Crystal & Symmetry & Method & Result \\
\hline
FeNiZnF$_{6}$ & P4$_{2}$nm, tetragonal & r²SCAN+U & unit cell volume (18 atoms) 209.3 Å³ \\
TlAgCs$_{2}$Cl$_{5}$F & I4mm, tetragonal & SevenNet-l3i5+D3(BJ) (machine-learned potential) & unit cell volume 565.3 Å³; number of atoms in the cell 20; volume per atom 28.27 Å³ \\
LaBaO$_{2}$ & I4$_{1}$/amd, tetragonal & r2SCAN & unit cell volume (Z = 4) 302.2 Å³; volume per atom 18.89 Å³ \\
Li$_{2}$C$_{2}$O$_{4}$ & P2$_{1}$/c, monoclinic & r²SCAN+rVV10 & unit cell volume (Z = 2) 148.8 Å³ \\
VRb$_{3}$O$_{4}$ & I$\bar{4}$2m, tetragonal & r2SCAN & unit cell volume (16 atoms) 362.0 Å³; volume per atom 22.63 Å³ \\
InPd$_{5}$ & P2/m, monoclinic & PET-OMAD-S (machine-learned potential) & unit cell volume (6 atoms) 91.41 Å³ \\
SnTi$_{3}$S$_{8}$ & P$\bar{3}$m1, trigonal & optB88-vdW & unit cell volume 246.4 Å³; number of atoms in the cell 12; volume per atom 20.53 Å³ \\
Sc$_{3}$Te & Cmcm, orthorhombic & r2SCAN & unit cell volume 379.8 Å³; number of formula units Z 4; volume per atom 23.74 Å³ \\
BaSc$_{2}$Se$_{4}$O$_{12}$ & P$\bar{1}$, triclinic & r²SCANh & unit cell volume 300.0 Å³; number of atoms in the cell 19 \\
Be$_{2}$Ge$_{2}$P$_{3}$Bi & C2, monoclinic & HSE06 & unit cell volume (16 atoms) 312.0 Å³; volume per atom 19.50 Å³ \\
Cd5SSe4 & I4/m & r2SCAN & unit cell volume 451.2 Å³; number of formula units Z 2; volume per atom 22.56 Å³ \\
CaPbTe2 & Cmmm & PBEsol & unit cell volume 259.9 Å³; number of atoms in the cell 8 \\